DFT results

AgAu5Al [No. 123] | r²SCAN | volume 17.9 Å³ per atom
PdCoNi2Si8 [R-3m], at 6 GPa | HSE | volume 13.0 Å³ per atom
BaCaCo2O8 [No. 5] | GGA-PBEsol | volume 13.4 Å³ per atom
Sc2InC MAX phase | r²SCAN | volume 18.6 Å³ per atom